KGdCl4 (space group P-1) was studied in r2SCAN+rVV10, where its V_zz at the K nucleus equals -0.76 ×10²¹ V/m², its electric field gradient asymmetry η at the potassium nucleus equals 0.78, its modulus of the potassium nuclear quadrupole coupling e²Qq/h equals 1.11 MHz, its highest ν_NQR(K) equals 0.611 MHz, its V_zz at the Gd nucleus equals -9.81 ×10²¹ V/m² and its electric field gradient asymmetry η at the gadolinium nucleus equals 0.79.
Within r2SCAN+rVV10, CuInSe2(110) with a BAs(110) overlayer is found to have a work of separation (WoS) of 0.93 J/m^2, a shortest interfacial contact distance of 2.03 Å and an interface dipole barrier of 0.34 eV.
ZnMg3SeS3 (space group Pmm2) was studied in HISS, where its calculated band gap equals 4.07 eV.
A neutral O vacancy (next to 2 Fe) in BaLa4FeCu4O13 (space group P4/m) (46-atom cell) was studied in r2SCAN+rVV10, where its D(E) averaged from about 0.4 eV below to about 0.4 eV above E_F equals 0.178 states/eV per atom, its spin polarization around the Fermi energy equals -21.85 % and its maximum local spin moment equals 3.444 μB.
Within r2SCAN meta-GGA, Ca2Pd4InSn3 (space group P-4m2) is found to have an occupation n_4d per Pd atom of 9.4, an occupied Pd 4d band centre relative to E_F of -3.31 eV, an occupation n_5s per In atom of 1.2, an occupied In 5s band centre relative to E_F of -5.75 eV, an occupation n_5p per In atom of 2.3 and an occupied In 5p band centre relative to E_F of -3.00 eV.
Y2MnNiSi2 (space group P21/m) (double counting: fixed, kelvin: 600) was studied in r2SCAN+DMFT at 600 K with a fixed double counting, paramagnetic, where its DMFT bandgap E_g in the PM phase equals 0.0 eV, its largest long-time local moment (z component, paramagnetic DMFT) equals 2.83 μB and its max. local √⟨m_z²⟩ (DMFT) equals 3.18 μB.
VNiB3 (space group Cmcm) was studied in r2SCAN meta-GGA, where its mean atoms-in-molecules (AIM) charge on V equals 1.32 e, its mean atoms-in-molecules (AIM) charge on Ni equals 0.26 e and its mean atoms-in-molecules (AIM) charge on B equals -0.53 e.
Within r2SCAN+rVV10, RbKZn2Sb2 (space group P-3m1) is found to have a V_zz at the Sb nucleus of -11.5 ×10²¹ V/m², an electric field gradient asymmetry η at the antimony nucleus of 0.00, a modulus of the antimony nuclear quadrupole coupling e²Qq/h of 151 MHz and a highest ν_NQR(Sb) of 45.4 MHz.
Within r2SCAN meta-GGA, BaAgAl (space group P21/c) is found to have a density of states at the Fermi energy of 0.37 per eV per atom.
A vacant F site in BaMgBiF (space group P4/nmm) (under the most favorable growth conditions for the defect) was studied in r2SCAN+rVV10 with HSE06 band edges, where its formation energy ΔE_f with the Fermi level at the center of the bandgap equals 0.34 eV.
The (100) facet of PrMoO4Br (space group C2/m) was studied in RPBE, where its RPBE adsorption energy of H equals 0.75 eV.
wolframite-type GaTaO4 (under biaxial strain of -1.2% in the (001) plane) was studied in DFT (PBEsol), where its wavenumber of the lowest-lying optical phonon at the Brillouin zone centre (negative if imaginary) equals 114.4 cm-1.
Within r2SCAN with HSE06 band edges, La-site Pr in La3ONS2 (space group C2/m) (Wyckoff 4i, x = 0.2, y = 0, z = 0.67, growth conditions giving the defect its lowest formation energy) is found to have a formation energy ΔE_f with the Fermi level at the center of the bandgap of -0.04 eV.
amorphous Hf0.6Al0.2Zr0.14Si0.06O0.78N0.75 was studied in r2SCAN+rVV10 (remark: a learned potential made the glass), where its Cahill-Pohl minimum thermal conductivity at 300 K equals 1.0 W/m-K, its high-temperature limit of the Cahill-Pohl minimum thermal conductivity equals 1.2 W/m-K, its longitudinal acoustic (LA) sound velocity v_LA equals 5.43 km s⁻¹ and its transverse sound speed c_T equals 2.90 km s⁻¹.
BaGeSb (space group P-6m2) was studied in r2SCAN+rVV10, where its occupation n_5s per Sb atom equals 1.7, its occupied Sb 5s band centre relative to E_F equals -9.35 eV, its occupation n_5p per Sb atom equals 3.8 and its occupied Sb 5p band centre relative to E_F equals -2.91 eV.
Vanadium-site W in AgVO3·H2O (space group Pnma) was studied in r2SCAN+rVV10 with HSE06 band edges (remark: further charges may be stable), where its ZPL position for hole capture by a center of charge 0 equals 2.32 eV, its d_FC (hole capture, initial charge state 0) equals 0.49 eV, its average phonon energy for hole capture in charge state 0 equals 115 meV, its PL peak position for radiative hole capture by the 0 charge state equals 1.83 eV and its emission bandwidth at 300 K for hole capture by a center of charge 0 equals 0.57 eV.